Calculated properties

1. amorphous Zr59Nb11Te30 oxide: r2SCAN+rVV10 (remark: a learned potential made the glass) density 5.220 g/cm³, Young's modulus 90.485 GPa, mean coordination of the cations 5.608, mean bond length 2.073 Å, formation energy -2.799 eV/atom
2. B₁₈C₅N₁₇ (space group I4̄): r2SCAN density 3.46 g/cm³, energy above competing phases 155 meV/atom, cohesive energy 6.79 eV/atom, states at Fermi level 0.11 per eV per atom
3. GeNi₃S₅ (space group P2₁/c): r2SCAN+rVV10 density 4.57 g/cm³, energy above competing phases 121 meV/atom, cohesive energy 4.15 eV/atom, states at Fermi level 0.38 per eV per atom
4. KAu2As (space group I-42d): r2SCAN density 6.585 g/cm³, mean distance to the nearest neighbour 2.721 Å, lattice constant a 5.713 Å, lattice constant c 15.70 Å, mean distance from As to its 4 nearest neighbours 2.439 Å
5. Bi₂Cs₃RbSb₂Sn₄ (space group Cm), superlattice with a 1 + 1 repeat: r2SCAN density 5.299 g/cm³, mean distance to the nearest neighbour 3.253 Å, lattice constant a 29.39 Å, lattice constant b 4.558 Å, lattice constant c 7.869 Å, β of the conventional cell 105.5 °
6. Fe₄Si (space group I4/m), NM calculation: r2SCAN density 8.21 g/cm³, cohesive energy 4.30 eV/atom, states at Fermi level 1.856 per eV per atom
7. GaMo₄Se₄Te₄ (space group F4̄3m): r2SCAN+rVV10 density 6.99 g/cm³, energy above competing phases -19 meV/atom, cohesive energy 4.23 eV/atom
8. CuGe₂Sb₂ (space group P3m1): r2SCAN+rVV10 density 5.87 g/cm³, energy above competing phases 251 meV/atom, cohesive energy 3.32 eV/atom, states at Fermi level 0.25 per eV per atom
9. sulvanite-type copper vanadium telluride (space group P4̄3m): r2SCAN+rVV10 density 6.23 g/cm³, energy above competing phases -28 meV/atom, cohesive energy 3.68 eV/atom
10. Sc3TiMnP5 (space group P63/mmc): r2SCAN+rVV10 density 3.81 g/cm³, energy above competing phases 30 meV/atom, cohesive energy 5.26 eV/atom, states at Fermi level 0.25 per eV per atom
11. Ga₃Mg₂Ru (space group P6₃/mmc): r2SCAN density 6.01 g/cm³, energy above competing phases 48 meV/atom, cohesive energy 3.33 eV/atom, states at Fermi level 0.49 per eV per atom
12. FeMn₂O₆Os (space group R3): r2SCAN+U density 6.84 g/cm³